Simulation summary

r2SCAN meta-GGA run on PtAg4Au in No. 123 finished: unit cell volume (6 atoms) = 101.2 Å³
r2SCAN meta-GGA run on VO2 in Pbca finished: cell volume V = 244.3 Å³, number of formula units Z = 8
SevenNet-l3i5 (machine-learned potential) run on PbCd2SnSe4 in Pmmm finished: unit cell volume (Z = 1) = 210.0 Å³, volume per atom = 26.25 Å³
r2SCAN meta-GGA run on Fe2AlB2 MAB phase finished: conventional cell volume = 90.60 Å³, number of atoms in the cell = 10
DFT (PBEsol) run on TaRh2Zn in No. 123 finished: unit cell volume = 57.41 Å³, number of formula units Z = 1
GFN1-xTB (tight binding) run on TaW2MoS8 in No. 156 finished: unit cell volume = 205.4 Å³, number of formula units Z = 1
r2SCAN meta-GGA run on HfRuGe in P-6m2 finished: cell volume = 49.54 Å³, number of formula units Z = 1
PET-OMat-S (machine-learned potential) run on ZrSnSe4 in Cmmm finished: unit-cell volume (Z = 2) = 333.7 Å³
r2SCAN+rVV10 run on CaGa2As2 in R-3m finished: volume of the conventional unit cell (hexagonal axes, 15 atoms) = 339.6 Å³
DFT-LDA run on Sr2NiCuAs2 in No. 187 finished: unit cell volume = 123.1 Å³, number of atoms in the cell = 6
GFN1-xTB (tight binding) run on TiSi5C6 in No. 156 finished: volume of the unit cell (12 atoms) = 135.4 Å³
HSE06 hybrid DFT run on Ca2GaAlO5 in No. 46 finished: unit cell volume (Z = 4) = 424.4 Å³
DFT-LDA run on KRh2P2 in I4/mmm finished: unit-cell volume = 186.7 Å³, number of formula units Z = 2
r2SCAN meta-GGA run on SrZn2SnGe in No. 107 finished: unit-cell volume (Z = 2) = 225.0 Å³
r2SCAN+rVV10 run on Rb2Ba3US6 in C2/m finished: cell volume V = 744.2 Å³, number of atoms in the cell = 24, volume per atom = 31.01 Å³
rev-vdW-DF2 run on Na2AsS2Cl in No. 7 finished: conventional cell volume = 276.1 Å³, number of formula units Z = 2
PET-OMAD-S (machine-learned potential) run on AgIn2Sn2 in I4/mmm finished: volume of the conventional unit cell = 238.4 Å³, number of atoms in the cell = 10, volume per atom = 23.84 Å³
r2SCAN meta-GGA run on Cr3Rh2N in No. 213 finished: cell volume V (Z = 4) = 292.8 Å³
r2SCAN meta-GGA run on Lu2CuSi3 in Imm2 finished: unit-cell volume (Z = 2) = 210.8 Å³, volume per atom = 17.57 Å³
r2SCAN meta-GGA run on Cs3GdO3 in No. 12 finished: cell volume = 766.4 Å³, number of formula units Z = 4
DFT (PBEsol) run on WRuCu2 in Cmcm finished: cell volume = 208.4 Å³, number of atoms in the cell = 16
r2SCAN meta-GGA run on Ba3Mo2As4 in No. 216 finished: volume of the conventional unit cell (Z = 8) = 2579 Å³, volume per atom = 35.82 Å³
r2SCAN+rVV10 run on SnTe2 in R-3m finished: cell volume V (hexagonal axes) = 286.5 Å³, number of atoms in the cell = 9
DFT-LDA run on Al2Se5 in I4/m finished: volume of the unit cell = 325.1 Å³, number of atoms in the cell = 14